[r2SCAN] Zr4NiPt [I422]: energy above hull = 3 meV/atom, cohesive energy = 6.08 eV/atom, states at Fermi level = 1.01 per eV per atom, unenhanced Sommerfeld coefficient = 14.34 mJ/(mol K²), density = 8.85 g/cm³, formation energy with spin-orbit coupling = -0.573 eV/atom
[r2SCAN] YbOs2Si2 [I4/mmm]: energy above hull = 0.0 meV/atom, cohesive energy = 6.20 eV/atom, states at Fermi level = 1.11 per eV per atom, unenhanced Sommerfeld coefficient = 13.05 mJ/(mol K²), density = 12.18 g/cm³, formation energy with spin-orbit coupling = -0.682 eV/atom
[r2SCAN] Ta4Nb4Mo [I4/mmm]: energy above hull = 6 meV/atom, cohesive energy = 7.07 eV/atom, states at Fermi level = 1.13 per eV per atom, unenhanced Sommerfeld coefficient = 24.03 mJ/(mol K²), density = 12.42 g/cm³, formation energy with spin-orbit coupling = -0.054 eV/atom
[r2SCAN] Zr3Ti4 [P63/m]: energy above hull = 50 meV/atom, cohesive energy = 5.07 eV/atom, states at Fermi level = 1.10 per eV per atom, unenhanced Sommerfeld coefficient = 18.13 mJ/(mol K²), density = 5.53 g/cm³
[r2SCAN] LaFe2Al9 [I41/amd]: energy above hull = 28 meV/atom, cohesive energy = 4.09 eV/atom, states at Fermi level = 0.47 per eV per atom, unenhanced Sommerfeld coefficient = 13.4 mJ/(mol K²), density = 4.21 g/cm³
[r2SCAN] AgZn6In [Pmm2]: energy above hull = 83 meV/atom, cohesive energy = 1.71 eV/atom, states at Fermi level = 0.25 per eV per atom, unenhanced Sommerfeld coefficient = 4.64 mJ/(mol K²), density = 8.02 g/cm³
[r2SCAN] Tm2Cr2C3 [C2/m]: energy above hull = 0.0 meV/atom, states at Fermi level = 0.36 per eV per atom, unenhanced Sommerfeld coefficient = 5.95 mJ/(mol K²), density = 8.75 g/cm³, net moment without 4f moments = 0.00 μB per formula unit
[r2SCAN+U] AgMnO3 [Im-3]: energy above hull = 66 meV/atom, states at Fermi level = 0.19 per eV per atom, unenhanced Sommerfeld coefficient = 2.20 mJ/(mol K²), density = 6.76 g/cm³